Formula, Symmetry, Functional, Result
Fe₂MnV, "P4/mmm, no. 123", r2SCAN, plasma frequency 4.26 eV; rms Fermi velocity 3.46 ×10⁵ m/s; resistivity times mean free path 10.1 ×10⁻¹⁶ Ω m²; lowest plasma frequency 4.18 eV; highest plasma frequency 4.41 eV; resistivity times mean free path along best axis 9.02 ×10⁻¹⁶ Ω m²
GeInSr₄, "C2/c, no. 15", r2SCAN, magnetisation 0.006 T; spin polarisation at Fermi level -70 %